DFT results

La6TeO12 (R-3); r²SCAN; root mean square atomic displacement (La, ∥ c, 298 K) 0.069 Å; √⟨u_⊥c²⟩ of La at 298 K 0.071 Å; root mean square atomic displacement (Te, ∥ c, 298 K) 0.057 Å; √⟨u_⊥c²⟩ of Te at 298 K 0.059 Å; root mean square atomic displacement (O, ∥ c, 298 K) 0.086 Å; √⟨u_⊥c²⟩ of O at 298 K 0.088 Å
Co3AlS4 (I-42m); GGA-PBEsol; net magnetization 0.15 μB per atom
ordered Ga0.5Al0.5F3 (R-3), H interstitial, at the allowed chemical potentials that minimize its formation energy; r2SCAN with HSE06 band edges; formation energy at the VBM for charge state +1 -3.54 eV; formation energy at the VBM for charge state 0 3.56 eV; formation energy at the VBM for charge state -1 10.10 eV
Sr13Ni2 (P-1); r²SCAN; energy above the hull (EAH) 16 meV/atom; cohesive energy Ec 2.17 eV atom⁻¹; mass per unit volume 2.85 g/cm^3
BaGa2Se4 (Cccm), at 300 K; r2SCAN+rVV10; median MFP of heat-carrying phonons 27 nm; median group speed of heat-conducting phonon modes 1.7 km/s; thermal-conductivity-weighted median phonon lifetime 15 ps
melt-quenched amorphous zirconium magnesium hafnium oxide (Mg/(Zr+Mg+Hf) = 0.24, Hf/(Zr+Mg+Hf) = 0.1); r2SCAN+rVV10 (remark: a learned potential made the glass); mass density ρm 5.528 g/cm^3; modulus of elasticity 132.712 GPa; average cation coordination number 6.115; avg. bond length 2.108 Å; formation energy relative to the pure elements -3.537 eV atom⁻¹
ordered AlAs0.5Sb0.5 (Cm), Te dopant on a Sb site (site 2 of 3), 1 out of 8; PBEsol+D3(BJ) (remark: doubtful); density of states within about 0.4 eV of the Fermi energy 0.301 states/eV per atom
RhAg8 (I4/mmm); r²SCAN; imaginary dielectric function ε2 (interband only) at 0.5 eV 50; imaginary dielectric function ε2 (interband only) at 0.75 eV 33; imaginary dielectric function ε2 (interband only) at 1 eV 39; imaginary dielectric function ε2 (interband only) at 1.25 eV 29; imaginary dielectric function ε2 (interband only) at 1.5 eV 27; imaginary dielectric function ε2 (interband only) at 2 eV 16
Rh5Pt4Ga4 (I4/m); r²SCAN; density of states at the Fermi level 0.82 per eV per atom
Zn3GaAlN4 (Cc), neutral Ga vacancy, 36-atom supercell, referenced to the pure elements; r²SCAN; formation enthalpy 6.31 eV
Y3Pd2AgIn3 (P-62m); r²SCAN; SC gap 0.022 meV; London length λL 64 nm; superconducting coherence length 3100 nm; electronic heat capacity coefficient renormalised by electron-phonon coupling 16 mJ/(K² mol of formula units); spin-summed density of states at the Fermi energy 0.56 per eV per atom; Drude plasma frequency 3.6 eV
ScPb2TaO6 (P4/mmm); revTPSS (remark: doubtful); mh* (harmonic average over directions) 0.471 mₑ
scandium oxyfluoride (ScOF) (P42/m); r2SCAN+rVV10; B0 133 GPa
CrRu3 (11-20) surface (P-6m2), t_film = 5.3 Å; GGA-PBEsol; calculated bandgap energy 0.00 eV
BaBi2S4 (R-3m); rVV10; formation energy from the elements -0.97 eV atom⁻¹
HfPdAgIn (F-43m); HSE; formation energy from the elements -0.48 eV atom⁻¹